Calculated properties

When SrLaPd6Au4 (space group Immm) is calculated with DFT-PBEsol, the cell volume (Z = 2) is 456.4 Å³.
We ran r2SCAN0 on neodymium gallium oxide (space group Pnma, No. 62) and found that its unit cell volume is 227.0 Å³ and its number of formula units Z is 4.
When TlLuS2 (space group R3m) is calculated with r2SCAN+rVV10, the unit-cell volume (hexagonal axes) is 295.9 Å³ and the number of formula units Z is 3.
When Sn3GeO8 (space group Cmmm, No. 65) is calculated with BLYP, the unit-cell volume is 294.3 Å³ and the number of atoms in the cell is 24.
When Cd3Cu9O16 (space group P-4, No. 81) is calculated with r2SCAN+U, the conventional cell volume is 290.9 Å³ and the number of atoms in the cell is 28.
When AlCo2Si2 (space group P-3m1, No. 164) is calculated with PET-OMAD-S (machine-learned potential), the unit cell volume (Z = 1) is 60.19 Å³.
We ran DFT-r2SCAN on β-pyrochlore W2CsO6 and found that its conventional cell volume (Z = 8) is 1103 Å³.
When Tl2Pt5WCs (space group P4/mmm, No. 123) is calculated with r2SCAN+rVV10, the volume of the unit cell is 203.0 Å³ and the number of formula units Z is 1.
We ran DFT-r2SCAN on W3CrV8 (space group C2/m, No. 12) and found that its unit cell volume is 330.5 Å³, its number of formula units Z is 2 and its volume per atom is 13.77 Å³.
When Hg3Mg3Se5Te (space group P3m1, No. 156) is calculated with DFT-PBEsol, the cell volume V (Z = 1) is 342.5 Å³.
When CdHgSe2 (space group Pmn21) is calculated with PET-OMat-S (machine-learned potential), the unit cell volume is 242.9 Å³ and the number of formula units Z is 2.
When Zn3S2Se (space group R3, No. 146) is calculated with SevenNet-0 (machine-learned potential), the unit cell volume (hexagonal axes) is 768.5 Å³ and the number of formula units Z is 6.
We ran AM05 on WLiRbO4 (space group I-4, No. 82) and found that its cell volume is 266.7 Å³, its number of atoms in the cell is 14 and its volume per atom is 19.05 Å³.
When MoHfO5 (space group Pm, No. 6) is calculated with DFT-PBEsol, the conventional cell volume (7 atoms) is 94.21 Å³ and the volume per atom is 13.46 Å³.
When Ir4Ta4SrBa3 (space group I4mm, No. 107) is calculated with SG4, the cell volume V is 625.3 Å³, the number of formula units Z is 2 and the volume per atom is 26.06 Å³.
When MgTh2C2Cl2 (space group R-3m, No. 166) is calculated with r2SCAN+rVV10, the volume of the conventional unit cell (hexagonal axes, Z = 3) is 448.4 Å³.
We ran Stillinger-Weber (force field) on Zn3SeTe2 (space group Pmm2, No. 25) and found that its unit-cell volume is 317.7 Å³ and its number of formula units Z is 2.
When Al3Fe2Ca (space group P4/mmm, No. 123) is calculated with DFT-PBEsol (remark: doubtful: it relaxed to a cell whose proportions differ from the given one's by over 8%), the unit cell volume is 89.20 Å³ and the number of atoms in the cell is 6.
We ran SCAN on tetragonal BaTiO3 (space group P4mm) and found that its unit cell volume is 64.98 Å³ and its number of atoms in the cell is 5.
When Cu3Tl2Br8 (space group C2/m, No. 12) is calculated with r2SCAN+rVV10, the volume of the conventional unit cell is 750.6 Å³ and the number of atoms in the cell is 26.
We ran SevenNet-0 (machine-learned potential) on CaHgIn2F10 (space group P-1) and found that its unit cell volume (14 atoms) is 236.7 Å³ and its volume per atom is 16.91 Å³.
We ran DFT (LDA) on Cu2Pt2AsPS4 (space group Cm, No. 8) and found that its cell volume is 328.2 Å³ and its number of formula units Z is 2.
When LiSbN2 (space group I4_1/amd, No. 141) is calculated with r2SCAN+rVV10, the unit-cell volume is 171.5 Å³ and the number of formula units Z is 4.
We ran DFT-HSE06 on Ni2NbTaSi4 (space group P4mm, No. 99) (remark: doubtful) and found that its unit cell volume is 108.7 Å³ and its number of formula units Z is 1.
When CoTiP (space group F-43m, No. 216) is calculated with DFT-PBEsol, the unit cell volume (Z = 4) is 156.5 Å³.
When SnInK (space group F-43m, No. 216) is calculated with SCAN, the unit cell volume is 400.4 Å³ and the number of atoms in the cell is 12.
We ran DFT (LDA) on pyrite-type iron ditelluride and found that its unit-cell volume is 237.6 Å³ and its number of atoms in the cell is 12.
When Ge2C3 (space group R-3m) is calculated with PET-MAD-S 1.6 (machine-learned potential), the volume of the conventional unit cell (hexagonal axes, 30 atoms) is 324.3 Å³.
When ZnBe2Cl6 (space group I-42d) is calculated with DFT-PBE, the unit-cell volume (Z = 4) is 877.7 Å³.
When Ba2Rh3 (space group P-3m1) is calculated with DFT-PBEsol, the conventional cell volume is 154.3 Å³, the number of formula units Z is 1 and the volume per atom is 30.87 Å³.
We ran r2SCAN+rVV10 on Lu2O7C2 (space group P4_2/m, No. 84) and found that its conventional cell volume (22 atoms) is 314.8 Å³.
We ran SevenNet-l3i5 (machine-learned potential) on Nb2Li2O3Te3 (space group R3, No. 146) and found that its unit cell volume (hexagonal axes, 30 atoms) is 583.1 Å³.